Simulation summary

r2SCAN gives Ba2Al3Ge (barium aluminum germanide) [P-6m2] a unit cell volume of 180.7 Å³ and a number of formula units Z of 1.
PET-OMAD-S (machine-learned potential) predicts that RbAgS (rubidium silver sulfide) [P6_3/mmc] has a unit cell volume of 156.3 Å³ and a number of formula units Z of 2.